Simulation summary

Crystal & Space group & Functional & Conventional cell volume [Å³] & Number of atoms in the cell \\
\hline
TaPtPd4 & P2/m & HSE06 & 91.31 & 6 \\